r2SCAN+SOC run on hexagonal MoVB4 [P6/mmm] finished: conventional cell volume (Z = 1) = 49.41 Å³
SevenNet-l3i5 (machine-learned potential) run on monoclinic Ag7In3 [C2/m] finished: conventional cell volume (20 atoms) = 388.3 Å³
r2SCAN run on orthorhombic antiperovskite Sr3SiO finished: conventional cell volume (Z = 4) = 515.6 Å³
r2SCAN run on tetragonal VFe4 [I4/m] finished: conventional cell volume = 119.6 Å³, number of formula units Z = 2
AM05 run on trigonal Ta2NbCrN4 [P3m1] (remark: doubtful) finished: conventional cell volume = 96.38 Å³, number of atoms in the cell = 8
MACE-MPA-0 (machine-learned potential) run on monoclinic YLuSi2O7 [C2] finished: conventional cell volume (22 atoms) = 287.4 Å³
LDA run on tetragonal Pb2HfNbO6 [P4/mmm] finished: conventional cell volume = 132.4 Å³, number of formula units Z = 1
HSE06+D3 run on tetragonal CaMgTe2 [I-42d] finished: conventional cell volume (16 atoms) = 505.3 Å³
r2SCAN+rVV10 run on hexagonal HoMnPS [P63mc] finished: conventional cell volume = 172.9 Å³, number of atoms in the cell = 8
r2SCAN run on hexagonal NbVRuC [P-6m2] finished: conventional cell volume (Z = 2) = 100.5 Å³
r2SCAN run on monoclinic LiScCl3 [C2/c] finished: conventional cell volume (Z = 8) = 845.6 Å³, volume per atom = 21.14 Å³
HSE06 run on Ga5N4Sb [Cm] finished: conventional cell volume = 277.4 Å³, number of formula units Z = 2, volume per atom = 13.87 Å³